marcasite iron ditelluride / RPBE / cell volume: 131.3 Å³ / number of formula units Z: 2
W2Ga in #69 / PET-MAD-S 1.6 (machine-learned potential) / cell volume (Z = 4): 185.5 Å³
Ir2Ni5Ga in #69 / SevenNet-l3i5 (machine-learned potential) / conventional cell volume: 388.6 Å³ / number of formula units Z: 4 / volume per atom: 12.14 Å³
ZnAl2SnN4 in #82 / PET-OMAD-S (machine-learned potential) / volume of the unit cell: 189.4 Å³ / number of formula units Z: 2
Y3CuSnSe7 in #173 / DFT-PBEsol / cell volume (24 atoms): 558.7 Å³
Pd3Si in Pnma / MACE-MPA-0 (a learned potential that was trained on PBE), at its own relaxed structure and not DFT's / volume of the conventional unit cell (16 atoms): 238.9 Å³
Rb2ZrClI3Br2 in #8 / vdW-DF3-opt2 / conventional cell volume: 660.3 Å³ / number of formula units Z: 2 / volume per atom: 36.68 Å³
YNbO4 (yttrium orthoniobate) in #13 / MACE-MPA-0 (machine-learned potential) / conventional cell volume: 152.8 Å³ / number of atoms in the cell: 12 / volume per atom: 12.73 Å³
Cu2GeS3 (copper germanium sulphide) in #44 / SOGGA / unit cell volume (Z = 2): 212.7 Å³
LiSi2P3 in #44 / r²SCAN+SOC / volume of the unit cell: 227.9 Å³ / number of atoms in the cell: 12 / volume per atom: 18.99 Å³
Rb6BiAsS8 in #215 / hybrid DFT (HSE06) / cell volume: 534.3 Å³ / number of atoms in the cell: 16 / volume per atom: 33.40 Å³
Ba2TiReO6 in #123 / r²SCAN+U / conventional cell volume: 129.5 Å³ / number of formula units Z: 1 / volume per atom: 12.95 Å³
Li2Ca5(CO3)6·2H2O in #7 / HSE06+D3 / cell volume (74 atoms): 811.0 Å³
HgB2O3F in #148 / r²SCAN+rVV10 / unit cell volume (hexagonal axes, 42 atoms): 525.4 Å³ / volume per atom: 12.51 Å³
Ti5Mo4Ir in #123 / r²SCAN+rVV10 / unit cell volume (10 atoms): 153.5 Å³
Zr4CuSe4S4 in #216 / DFT-PBEsol / cell volume V: 1123 Å³ / number of atoms in the cell: 52 / volume per atom: 21.59 Å³
cuprite-type Ag2O in Pn-3m / DFT-PBE / unit cell volume: 113.1 Å³ / number of atoms in the cell: 6 / volume per atom: 18.85 Å³
Yb9Sn3O2 in P-3m1 / DFT (r2SCAN) / unit cell volume (Z = 1): 332.2 Å³
Mo3ReS4Se4 in #156 / PBE+D3(BJ) / unit-cell volume: 219.0 Å³ / number of atoms in the cell: 12
Y5Pd4In in #123 / PET-OMAD-S (machine-learned potential) / cell volume (Z = 1): 217.4 Å³
antiperovskite La3AlN in Pm-3m / MACE-MPA-0 (machine-learned potential) / unit-cell volume (Z = 1): 129.5 Å³
SrCaAg2Zn2Si4 in #21 / DFT (r2SCAN) / conventional cell volume: 380.1 Å³ / number of formula units Z: 2
Sc3AlSi in #221 / DFT (LDA) / unit cell volume: 116.2 Å³ / number of formula units Z: 1 / volume per atom: 23.23 Å³
CaPN in #11 / DFT (r2SCAN) / volume of the conventional unit cell (6 atoms): 99.98 Å³ / volume per atom: 16.66 Å³